formula; space group; theory; result
scandium orthoniobate (ScNbO4); I41md, no. 109; r2SCAN; volume of the conventional unit cell (24 atoms) 285.4 Å³
Cd2STe; P3m1, no. 156; r2SCAN; "unit cell volume 120.8 Å³; number of atoms in the cell 4"
HfGeTe4; Cmc21, no. 36; LDA; unit cell volume (24 atoms) 656.6 Å³
CrAlMgS4; Imma, no. 74; r2SCAN; "unit-cell volume (Z = 4) 526.7 Å³; volume per atom 18.81 Å³"